Simulation summary

[r²SCAN] cementite-type Co3C: magnetic moment = 1.0 Bohr magnetons per atom
[HSE06+D3] PbPo in Fm-3m: theoretical minimum direct band gap = 0.51 eV, theoretical Eg^SOC = 0.00 eV, theoretical density = 10.05 g/cc, ΔE vs. competing phases = -125 meV per atom; vs measured: density = 9.6 g/cm³ (halite)
[r²SCAN] Ru2SiO6 in P42/mnm: theoretical density = 6.27 g/cc, ΔE vs. competing phases = 109 meV per atom, cohesive energy = 5.50 eV/atom
[HSE] CoSi in Pnma, -2.4% biaxial strain in the (001) plane: theoretical band gap Eg = 0.0 eV
[r²SCAN] Ta6FeRu in I4/mmm: absolute local spin moment on Fe including SOC = 1.91 Bohr magnetons, absolute local spin moment on Ru including SOC = 0.18 Bohr magnetons
[RPA@r2SCAN] rhombohedral CsCl3 in #166: formation energy from the elements = -1.1 eV/atom
[r2SCAN+rVV10] hexagonal VS2 in #186: μ_V = 1.05 Bohr magnetons
[r2SCAN+rVV10] orthorhombic RaHfS3 in #62: magnetic moment = 0.0 Bohr magnetons per atom
[r²SCAN] orthorhombic Ce2US5 in #62: electron effective mass for density of states calculations = 0.51 mₑ, 300 K effective density of conduction-band states NC = 9.1e+18 per cm³, ΔE to next CB (same spin) = 0.12 eV, absolute energy difference between the majority- and minority-spin conduction band edges = 0.50 eV, hole eff. mass = 11 mₑ, valence-band density-of-states effective mass = 4.7 mₑ
[HSE06 with spin–orbit coupling] monoclinic Sr3Al2P4 in #15, free carriers (electrons): highest power factor normalised by the relaxation time at room temperature with a Seebeck coefficient of magnitude no less than 100 microvolts per K = 4.1 ×10¹⁰ W/(m K² s)
[r2SCAN with spin–orbit coupling] monoclinic PdSb2S4 in #14 (remark: The undoped crystal's own electrons and holes change the coefficient by 10 μV/K or more up to 10¹⁹ per cm³ at 900 K, and the second set's often at heavier doping and lower temperature too. Those values hang on the gap, and on giving electrons and holes the same relaxation time. r2SCAN usually makes a gap too narrow. HSE06 gives these bands a gap of 1.40 eV): S (undoped, highest-σ direction, 600 K) = 345 uV/K, S (undoped, highest-σ direction, 900 K) = 202 uV/K, Seebeck coefficient α without doping (second most conductive axis, T = 600 K) = 174 uV/K, Seebeck coefficient α without doping (second most conductive axis, T = 900 K) = 169 uV/K, thermopower S at 600 K (undoped, direction of third-highest electrical conductivity) = -316 uV/K, thermopower S at 900 K (undoped, direction of third-highest electrical conductivity) = -233 uV/K
[r²SCAN] rhombohedral KBO2 in #167: convex hull distance ΔE_hull = 0.0 meV per atom, cohesive energy = 5.65 eV/atom, theoretical density = 2.40 g/cc; vs measured: density = 2.3 g/cm³ (298 K)
[r²SCAN] tetragonal HfMnAu4 in #123, at 8 GPa: a-axis lattice constant = 3.427 Å, c = 8.616 Å, theoretical density = 16.76 g/cc, average nearest-neighbor distance = 2.796 Å, shortest center-to-vertex distance in the Hf coordination polyhedron = 2.831 Å, longest Hf bond length in the first coordination shell = 2.933 Å
[r²SCAN] Rb3PbNp2O9 in P-3m1: electron effective mass = 11.00 mₑ
[r2SCAN+rVV10 with HSE06 band edges] hexagonal MoS2 in #194, nickel-for-molybdenum substitution, in the growth that favours it most (remark: The perfect crystal gains by a distortion that a defect or a carrier set off in another calculation, so it is probably unstable at 0 K, and these numbers are for the undistorted form): energy of formation for net charge +2 with the electron chemical potential at the VBM = 3.13 eV, energy of formation for net charge +1 with the electron chemical potential at the VBM = 2.72 eV, energy of formation for net charge 0 with the electron chemical potential at the VBM = 3.00 eV, energy of formation for net charge -1 with the electron chemical potential at the VBM = 3.95 eV, energy of formation for net charge -2 with the electron chemical potential at the VBM = 5.59 eV
[r²SCAN] Tl3Mn2CrSe6 in C2/m: Cr quadrupolar coupling magnitude = 2.22 MHz, highest-frequency Cr NQR line = 1.11 MHz
[HSE06+BSE] tetragonal NaHTe in #129: binding energy of the lowest Q = 0 exciton = 0.743 eV, energy of the lowest optically active exciton = 2.418 eV
[r²SCAN] tetragonal TaV2W2Si10 in #139: magnetic moment = 0.0 Bohr magnetons per atom
[r²SCAN] Ca2CuAl4Ge2 in I4/mmm: compression modulus = 69 GPa
[r2SCAN+U] monoclinic Sr6Co2RuO12 in #12: theoretical density = 5.59 g/cc
[PET-OMat-S (machine-learned potential)] rhombohedral Sc3Ir4Zn in #166: polycrystalline shear modulus in the Voigt-Reuss-Hill approximation = 63.75 GPa, Young's modulus (Voigt–Reuss–Hill average) = 169.4 GPa, single-crystal elastic constant C11 = 262.1 GPa, single-crystal elastic constant C12 = 122.5 GPa, single-crystal elastic constant C13 = 110.0 GPa, single-crystal elastic constant C33 = 273.3 GPa
[HSE] trigonal SrCaCdF6 in #163: theoretical band gap Eg = 7.2 eV
[r2SCAN+rVV10] ruthenium aluminide (111) (Pm-3m)/yttrium oxyfluoride (0001) (R-3m) interface (remark: this method failed a lab check: work of separation): work of separation = 0.65 J m-2
[HSE] rhombohedral ordered Cd0.8Zn0.2Se0.4Te0.6(11-20) slab in #160, 6.6 Å film: conduction band minimum below the vacuum level = 3.6 eV
[r²SCAN] tetragonal BaRh4Si4 in #87: electric field gradient (EFG) Vzz at barium nuclei = 7.15 ×10²¹ V/m², η of the EFG at Ba = 0.00, Ba quadrupolar coupling magnitude = 40.8 MHz, highest-frequency Ba NQR line = 20.4 MHz, electric field gradient (EFG) Vzz at rhodium nuclei = 4.33 ×10²¹ V/m², η of the EFG at Rh = 0.28
[r2SCAN+U] AgCu2IrCl8 in P-1: theoretical Eg^SOC = 0.00 eV
[r2SCAN with spin–orbit coupling] clausthalite (PbSe) (remark: The undoped crystal's own electrons and holes change the coefficient by 10 μV/K or more up to 10¹⁸ per cm³ at 300 K, up to 10¹⁹ at 600 K and up to 10²⁰ at 900 K, and the second set's often at heavier doping and lower temperature too. Those values hang on the gap, and on giving electrons and holes the same relaxation time. r2SCAN usually makes a gap too narrow. HSE06 gives these bands a gap of 0.14 eV): undoped Seebeck coefficient at room temperature = -6 uV/K, undoped Seebeck coefficient at 600 K = -7 uV/K, undoped Seebeck coefficient at 900 K = -1 uV/K
[r²SCAN] monoclinic Na3CrZr2S6 in #12: mean Bader atomic volume of sodium = 8.9 Å³, mean Bader atomic volume of chromium = 11.3 Å³, mean Bader atomic volume of zirconium = 13.0 Å³, mean Bader atomic volume of sulfur = 28.8 Å³
[HSE] bixbyite In2O3 in Ia-3, Al on In's site next to C on O's site: metastable charge-state transition level (+4/+5) referenced to the VBM = 1.27 eV, metastable charge-state transition level (+4/+5) under the CBM = 1.33 eV, metastable charge-state transition level (+2/+3) referenced to the VBM = 1.47 eV, metastable charge-state transition level (+2/+3) under the CBM = 1.14 eV
[GGA-PBEsol] tetragonal AgIn4(110) slab in #87, 4.9 Å film (remark: doubtful: the k-mesh, or the interpolation on it, may be too coarse): electronic density of states near the Fermi level (within about 0.2 eV) = 0.309 states/eV per atom
[r²SCAN] La3Ni2Rh2Ge4 in Immm: formation energy from the elements = -0.8 eV/atom
[optPBE-vdW] monoclinic W3VS5Se3 in #6, neutral tungsten vacancy (site 3 of 3), 24-atom cell, from the pure elements (remark: doubtful: it includes the strain energy of another functional's geometry): defect formation enthalpy ΔHf = 4.9 eV